Calculated properties

## Ta3VRu2 (Cmmm)
r2SCAN+rVV10 results
unit-cell volume: 185.3 Å³
number of atoms in the cell: 12

## YMn2AsN (Cmcm)
r2SCAN results
cell volume V: 300.8 Å³
number of formula units Z: 4

## SnSi4C5 (R3m)
PBEsol results
cell volume (hexagonal axes): 342.0 Å³
number of formula units Z: 3
volume per atom: 11.40 Å³

## CdO (cadmium(II) oxide) (Fm-3m)
r2SCAN results
cell volume (8 atoms): 104.2 Å³
volume per atom: 13.03 Å³

## AlTa7O19 (C2/m)
HSE06 results
unit cell volume: 1444 Å³
number of formula units Z: 4

## Ta2NbRuPt2 (Pmma)
r2SCAN results
unit cell volume: 193.9 Å³
number of atoms in the cell: 12

## Mg2SnGeO6 (C2/m)
r2SCAN-L results
cell volume: 201.0 Å³
number of formula units Z: 2

## YTiNi (Pnma)
SevenNet-l3i5 (machine-learned potential) results
remark: doubtful: it relaxed to a cell whose proportions differ from the given one's by over 8%
unit cell volume (Z = 4): 233.0 Å³

## 2H-gallium(III) phosphide
PBE+D3(BJ) results
unit cell volume: 82.63 Å³
number of formula units Z: 2
volume per atom: 20.66 Å³

## rock-salt HfC (Fm-3m)
PW91 results
unit cell volume: 100.7 Å³
number of atoms in the cell: 8
volume per atom: 12.59 Å³

## Hf2TeSe3 (C2/m)
r2SCAN+rVV10 results
unit cell volume (24 atoms): 644.6 Å³

## AuAg2SnBi (P3m1)
r2SCAN+rVV10 results
unit cell volume (Z = 1): 119.4 Å³

## Ca2Co2B2P4O16(OH)2·4H2O (P-1)
r2SCAN+U results
unit-cell volume (Z = 1): 410.3 Å³
volume per atom: 9.770 Å³

## Cd2SeTe (P3m1)
r2SCAN results
volume of the unit cell: 384.0 Å³
number of formula units Z: 3

## Al8PAs5Sb2 (R3m)
PET-OMAD-S+D3(BJ) (machine-learned potential) results
unit cell volume (hexagonal axes): 1119 Å³
number of formula units Z: 3

## AlZr3 (P-6m2)
HSE06 results
conventional cell volume: 88.31 Å³
number of formula units Z: 1